r²SCAN run on orthorhombic PtIrW2 in Pmm2, #25 finished: states at Fermi level with spin-orbit coupling = 0.45 per eV per atom, cohesive energy with spin-orbit coupling = 6.96 eV/atom
r2SCAN+rVV10 run on Au2SbF8 in C2/m finished: states at Fermi level with spin-orbit coupling = 0.06 per eV per atom
r²SCAN run on monoclinic Pt3SrGe2 in C2/m, #12 finished: states at Fermi level with spin-orbit coupling = 0.43 per eV per atom
r²SCAN run on AmMo2Si2C in P4/mmm finished: states at Fermi level with spin-orbit coupling = 0.57 per eV per atom